DFT results

Within r2SCAN, Sc₃Ni₆Ge₂ [Im3̄m, No. 229] is found to have a magnetization M of 0.0 μB per atom.
Within r²SCAN+rVV10, P42/mnm RuO2(101) on Pnma MgB4(001) is found to have a shortest nearest-neighbor distance across the interface of 1.44 Å and an interface dipole barrier of 1.34 eV.
A dilute Ag solute in Sc6In2O [Fm-3m] was studied in r2SCAN (remark: it replaces In), where its ΔH_sol at saturation equals 0.43 eV and its solute relaxation volume equals -3.9 Å³ per solute atom.
YReB4 [Pbam] was studied in r2SCAN, where its PDOS(EF) of yttrium 4d orbitals per eV per atom of Y equals 0.27, its PDOS(EF) of rhenium 5d orbitals per eV per atom of Re equals 0.89 and its PDOS(EF) of boron 2p orbitals per eV per atom of B equals 0.083.
Within r2SCAN, stannite-type Cu₂HgSnS₄ is found to have a specific heat c at T = 300 K of 0.325 J/g·K.
Within HSE06 + SOC, holes in Rb2PbCr2O8 [R-3m] (remark: The holes are so heavy that they may hop rather than move in bands, which the calculation assumes) is found to have a Seebeck coefficient S at T = 900 K and doping concentration 1e+18 cm⁻³ of 825 uV/K, a Seebeck coefficient S at T = 900 K and doping concentration 1e+19 cm⁻³ of 626 uV/K, a Seebeck coefficient S at T = 900 K and doping concentration 1e+20 cm⁻³ of 428 uV/K and a Seebeck coefficient S at T = 900 K and doping concentration 1e+21 cm⁻³ of 225 uV/K.
CsNd(SeO₃)₂ [C2/c, No. 15] was studied in r2SCAN (remark: 4f levels left out), where its E_above_hull equals 0.0 meV per atom and its theoretical density equals 4.90 g/cc.
Within r²SCAN+rVV10, amorphous Sn–Sb–Te (10 at.% Sn, 14 at.% Sb and 76 at.% Te) (remark: a learned potential made the glass) is found to have a density (d) of 5.907 g/cc, a modulus of elasticity of 21.718 GPa, a mean coordination number of 2.650, an avg. bond length of 2.924 Å and a formation energy E_f of 0.016 eV atom⁻¹.
Co₂Sn₃Se₃ [R3̄, No. 148] was studied in HSE06, where its theoretical energy gap equals 0.9 eV.
Within r²SCAN with HSE06 band edges, Cd vacancy in CdGa4As4Se [R3m] (in the growth that favours it most) (remark: further charges may be stable) is found to have an E_form at the VBM (q = -1) of 1.54 eV and an E_form at the VBM (q = -2) of 2.00 eV.
Within r2SCAN, Cu₂F₅ [C2/c, No. 15] (at a temperature of 300 K) is found to have a lattice thermal conductivity along the a axis of 3.6 W/mK, a κL along b of 5.0 W/mK and a c-axis lattice thermal conductivity of 7.0 W/mK.
Within r²SCAN with HSE06 band edges, interstitial O in AgBiCr2O8 [I-4] (remark: By its imaginary polar vibration the perfect crystal would distort at 0 K, and these numbers are for the undistorted form) is found to have a (2-/0) defect level above the top of the valence band of 1.66 eV and a (2-/0) defect level below the bottom of the conduction band of 0.88 eV.
SrPdO₃ [P6₃/mmc, No. 194] was studied in HSE06+BSE, where its photon energy of the first optically allowed exciton resonance equals 3.025 eV.
Within PET-OMAD-S (machine-learned potential), ordered Mg₀.₂₅Cd₀.₂₅Zn₀.₅S [P4̄2m, No. 111] (-2% equibiaxial strain in (001)) (remark: without LO-TO splitting) is found to have a maximum zone-center phonon frequency (no LO-TO splitting) of 368 cm-1.
Ca₂Co₂O₅ [P2/c, No. 13] was studied in r²SCAN+U, where its theoretical density equals 4.23 g/cc.
Within r2SCAN, AgGa [Pnma, No. 62] is found to have a principal EFG component Vzz at the Ag site of -4.19 ×10²¹ V/m², a η of the EFG at Ag of 0.27, a principal EFG component Vzz at the Ga site of -4.52 ×10²¹ V/m², a η of the EFG at Ga of 0.67, a Ga NQCC (absolute value) of 18.7 MHz and a highest nuclear quadrupole resonance frequency of gallium of 10.0 MHz.